Q: What does r²SCAN+rVV10 give for Ba2RhPdBi4 intermetallic (#38)?
A: The worst-axis resistivity scaling figure of merit ρ0 × λ is 61.5 ×10⁻¹⁶ Ω m².

Task: estimate the r²SCAN with HSE06 band edges result for interstitial Na (Na_i) in sodium magnesium sulfide (Na6MgS4) (#186) (in the growth regime where the defect forms most readily).
Answer: E_form (EF at midgap) -0.51 eV

Q: What does DFT-r2SCAN give for BaAuZn11 (C2/m)?
A: The reflectance at a wavelength of 450 nm is 74 %, the reflectance at a wavelength of 550 nm is 73 %, the reflectance at a wavelength of 633 nm is 73 % and the reflectance at a wavelength of 650 nm is 73 %.

Task: estimate the MACE-MPA-0 (machine-learned potential) result for RhPS (P213).
Answer: average volume per atom 15.8 Å³/atom

Q: What does DFT-r2SCAN give for Cu3Ga intermetallic (#139)?
A: The bulk modulus B0 is 149 GPa.

Q: What does DFT-HSE06 give for barium gold tin sulfide (BaAu2SnS4) (#23)?
A: The formation enthalpy is -0.85 eV/atom.

Q: What does DFT-r2SCAN give for gadolinium tantalate (GdTaO4) (#13) (T/K = 300)?
A: The median phonon MFP for thermal transport is 32 nm, the median group speed of heat-conducting phonon modes is 2.7 km/s and the median phonon scattering time for heat-carrying modes is 11 ps.

Task: estimate the r²SCAN, from the Fermi surface result for K3Ge (P1).
Answer: ⟨ħω_p⟩ 1.69 eV

Q: What does DFT-r2SCAN give for Ca4In2Al intermetallic (#166)?
A: The computed band gap Eg is 0.00 eV.

Q: What does PET-OMat-S (machine-learned potential) give for Mg2Pd2Ga intermetallic (#71)?
A: The GH is 25.57 GPa, the VRH-averaged elastic modulus E is 69.45 GPa, the Hill-averaged Poisson ratio is 0.358, the speed of sound (longitudinal, polycrystalline) is 4.331 km/s, the S-wave velocity of the polycrystalline material is 2.038 km/s and the θD from the mean sound velocity is 261.2 K.

Task: estimate the DFT-r2SCAN result for cubic sodium tantalate.
Answer: avg. Bader charge (Na) 0.91 e, avg. Bader charge (Ta) 3.06 e and avg. Bader charge (O) -1.32 e

Q: What does r²SCAN+U give for C4 K1 Ni3 O12 (#155)?
A: The nearest-neighbour C–O distance is 1.26 Å, the nearest-neighbour Ni–O distance is 1.98 Å and the nearest-neighbour K–O distance is 2.54 Å.

Task: estimate the r²SCAN+U result for Pb2NiPuO8 (Cmmm).
Answer: energy above the hull (EAH) 111 meV atom⁻¹ and crystal density 8.68 g/cc

Q: What does DFT-HSE06 give for strontium lanthanum aluminate (SrLaAlO4) (#107)?
A: The computed band gap Eg is 4.56 eV.

Q: What does DFT-r2SCAN give for YCu11Si (C2/m)?
A: The Im ε_inter at ħω = 3 eV is 11 and the Im ε_inter at ħω = 5 eV is 5.2.

Task: estimate the DFT-HSE06 result for osmium heptafluoride (OsF7) (#2).
Answer: computed band gap Eg 1.50 eV